Compound  Symmetry  experimental value  Method  Result
La₆Mg₂₃Ru  Fm3̄m  -  r²SCAN  energy above hull (E_hull) 0.0 meV per atom; cohesive energy of the solid 2.45 eV atom⁻¹; density of states at the Fermi energy 0.66 per eV per atom; bare Sommerfeld coefficient 46.5 mJ/(mol K²); mass density 3.16 g cm⁻³
Ag₆ZnIn  R3̄  -  r²SCAN  energy above hull (E_hull) 103 meV per atom; cohesive energy of the solid 2.58 eV atom⁻¹; density of states at the Fermi energy 0.32 per eV per atom; bare Sommerfeld coefficient 6.08 mJ/(mol K²); mass density 9.51 g cm⁻³
Ti2AuC  P63/mmc  -  r²SCAN  energy above hull (E_hull) 34 meV per atom; cohesive energy of the solid 5.83 eV atom⁻¹; density of states at the Fermi energy 0.83 per eV per atom; bare Sommerfeld coefficient 7.84 mJ/(mol K²); mass density 9.14 g cm⁻³; formation energy E_f calculated with spin–orbit coupling (SOC) -0.748 eV atom⁻¹
Ti₃VIn₂  P3̄m1  -  r²SCAN  energy above hull (E_hull) 48 meV per atom; cohesive energy of the solid 4.09 eV atom⁻¹; density of states at the Fermi energy 0.68 per eV per atom; bare Sommerfeld coefficient 9.66 mJ/(mol K²); mass density 6.53 g cm⁻³
AgGa4Al7  P-3m1  -  r²SCAN  energy above hull (E_hull) 67 meV per atom; cohesive energy of the solid 3.22 eV atom⁻¹; density of states at the Fermi energy 0.37 per eV per atom; bare Sommerfeld coefficient 10.4 mJ/(mol K²); mass density 4.85 g cm⁻³
ZrAu₆Al  C2/m  -  r²SCAN  energy above hull (E_hull) 57 meV per atom; cohesive energy of the solid 4.08 eV atom⁻¹; density of states at the Fermi energy 0.25 per eV per atom; bare Sommerfeld coefficient 4.64 mJ/(mol K²); mass density 15.39 g cm⁻³; formation energy E_f calculated with spin–orbit coupling (SOC) -0.374 eV atom⁻¹
Y₄Pd₃Ge  Pmm2  -  r²SCAN  energy above hull (E_hull) 24 meV per atom; cohesive energy of the solid 5.01 eV atom⁻¹; density of states at the Fermi energy 0.68 per eV per atom; bare Sommerfeld coefficient 12.80 mJ/(mol K²); mass density 6.85 g cm⁻³
ScCuSi  P-62m  density = 4.85 g/cm³ (Fe2P type, X-ray density, X-ray powder diffraction)  r²SCAN  energy above hull (E_hull) 0.0 meV per atom; cohesive energy of the solid 4.89 eV atom⁻¹; density of states at the Fermi energy 0.16 per eV per atom; bare Sommerfeld coefficient 1.17 mJ/(mol K²); mass density 4.90 g cm⁻³
Sr₂SbO₂Te₂  C2/m  -  r2SCAN+rVV10  energy above hull (E_hull) 106 meV per atom; cohesive energy of the solid 4.31 eV atom⁻¹; density of states at the Fermi energy 0.19 per eV per atom; bare Sommerfeld coefficient 3.08 mJ/(mol K²); mass density 5.63 g cm⁻³; formation energy E_f calculated with spin–orbit coupling (SOC) -1.819 eV atom⁻¹
Nb₃V₂Ge₃  P6₃/mcm  -  r²SCAN  energy above hull (E_hull) 25 meV per atom; cohesive energy of the solid 5.53 eV atom⁻¹; density of states at the Fermi energy 0.59 per eV per atom; bare Sommerfeld coefficient 11.12 mJ/(mol K²); mass density 8.05 g cm⁻³
Ca4IrCu  C2/c  -  r²SCAN  energy above hull (E_hull) 39 meV per atom; cohesive energy of the solid 3.44 eV atom⁻¹; density of states at the Fermi energy 0.51 per eV per atom; bare Sommerfeld coefficient 7.20 mJ/(mol K²); mass density 4.13 g cm⁻³; formation energy E_f calculated with spin–orbit coupling (SOC) -0.200 eV atom⁻¹
Cr7C3  Pnma  Cr7C3 (hexagonal): density = 6.92 g/cm³ (theoretical density); Cr7C3 (trigonal, P31c): cohesive energy = 5.35 eV per atom (atomization energy from thermochemical data at 298 K)  r²SCAN  energy above hull (E_hull) 76 meV per atom; cohesive energy of the solid 4.65 eV atom⁻¹; density of states at the Fermi energy 0.66 per eV per atom; bare Sommerfeld coefficient 15.7 mJ/(mol K²); mass density 7.06 g cm⁻³